DFT results

Crystal, Symmetry, Theory, Result
Sr-Ni-Ag compound Sr2Ni3Ag4, "Fmmm, No. 69", MACE-MPA-0 (machine-learned potential), unit cell volume (Z = 4) 694.3 Å³
Pu2BiSb, P4/mmm, PET-OMat-S (machine-learned potential), unit cell volume 127.7 Å³; number of atoms in the cell 4